Simulation summary

Compound & Space group & Theory & Result \\
\hline
SiPtO4 & I41md & GGA-PBEsol & cell volume 224.3 Å³; number of formula units Z 4 \\
PdCuZn2 & Pmmn & r²SCAN & unit cell volume 106.2 Å³; number of atoms in the cell 8 \\
Heusler Fe$_2$VSn & - & PBE0 & volume of the conventional unit cell (16 atoms) 227.0 Å³ \\
V$_2$CGe & C2/m, no. 12 & GGA-PBEsol & unit cell volume (8 atoms) 94.34 Å³ \\
Hf$_4$Co$_7$Ge$_6$ & Im$\bar{3}$m, no. 229 & MACE-MPA-0 (machine-learned potential) & unit cell volume 481.2 Å³; number of formula units Z 2 \\
GeSiCSn & P3m1, no. 156 & GGA-PBE & cell volume V 140.3 Å³; number of atoms in the cell 8; volume per atom 17.53 Å³ \\
Li2TlAsSe4 & I-42m & HSE & volume of the unit cell 414.8 Å³; number of atoms in the cell 16 \\
CsCoTiF$_7$ & Cmcm, no. 63 & PBE+U & unit cell volume (Z = 4) 636.4 Å³; volume per atom 15.91 Å³ \\
Rb2MgBeF6 & Fm-3m & r²SCAN & cell volume (40 atoms) 481.6 Å³; volume per atom 12.04 Å³ \\
In3Ga4PAs6 & R3m & r²SCAN & cell volume V (hexagonal axes) 1042 Å³; number of atoms in the cell 42 \\
Sr3RuO5 & P4/nbm & r²SCAN & cell volume V (Z = 4) 528.5 Å³ \\
Ag3ZrSe4 & Fmm2 & PET-OMat-S (machine-learned potential) & cell volume 891.8 Å³; number of formula units Z 4 \\
CuIn$_2$ & Fm$\bar{3}$m, no. 225 & HSE & volume of the unit cell 254.9 Å³; number of formula units Z 4; volume per atom 21.24 Å³ \\
AgAl$_2$Cl$_7$ & C2, no. 5 & r2SCAN+rVV10 & volume of the conventional unit cell (Z = 2) 563.0 Å³ \\
LaRhIn$_2$ & Cmcm, no. 63 & GGA-PBEsol & cell volume (16 atoms) 359.5 Å³; volume per atom 22.47 Å³ \\
NaAg$_2$AlF$_6$ & Fm$\bar{3}$m, no. 225 & PET-OMat-S (machine-learned potential) & unit-cell volume (40 atoms) 525.4 Å³ \\
ZrNi$_{15}$Sb$_4$ & P4/mmm, no. 123 & r²SCAN & cell volume (Z = 1) 252.6 Å³ \\
SnGe$_4$ & I4$_1$/a, no. 88 & r2SCAN+rVV10 & cell volume V (20 atoms) 496.0 Å³ \\
OsRuFe2P8 & C2/m & r²SCAN & volume of the unit cell 328.8 Å³; number of atoms in the cell 24 \\
La$_2$Cu$_2$O$_5$ & Pnma, no. 62 & r2SCAN+U & volume of the conventional unit cell (Z = 8) 926.6 Å³ \\
Mn2Zn3Sb4 & Cm & r2SCAN+rVV10 & unit cell volume 3260 Å³; number of formula units Z 16 \\
Mn3Pb & P63/mmc & vdW-DF2 & unit cell volume (8 atoms) 132.4 Å³ \\
WTiCAl & R3m, no. 160 & GGA-PBE & unit-cell volume (hexagonal axes, 12 atoms) 164.9 Å³; volume per atom 13.74 Å³ \\
3R-InCuO$_2$ & - & GGA-PBEsol & cell volume (hexagonal axes) 164.2 Å³; number of atoms in the cell 12 \\
La$_3$Ni & Pnma, no. 62 & PBE+D3 & volume of the conventional unit cell (16 atoms) 456.3 Å³ \\
Fe$_4$Sn$_5$Si$_3$ & C2, no. 5 & MACE-MPA-0 (machine-learned potential) & cell volume 456.7 Å³; number of formula units Z 2 \\
CaWO$_4$ & P2/c, no. 13 & r²SCAN & conventional cell volume 152.9 Å³; number of formula units Z 2 \\
La$_2$SbS & C2/m, no. 12 & MACE-MPA-0 (machine-learned potential) & volume of the unit cell 244.5 Å³; number of atoms in the cell 8 \\
HfSeI & P4$_2$/mmc, no. 131 & r²SCAN & cell volume (Z = 4) 334.4 Å³ \\
HfPtSi & F-43m & GGA-PBEsol & unit cell volume 219.9 Å³; number of formula units Z 4; volume per atom 18.33 Å³ \\
BaCu2S2 & P-3m1 & rev-vdW-DF2 & cell volume (Z = 1) 101.0 Å³; volume per atom 20.19 Å³ \\
Co$_4$HfZrSi$_4$ & Cmmm, no. 65 & PET-OMAD-S (machine-learned potential) & volume of the unit cell 261.2 Å³; number of atoms in the cell 20 \\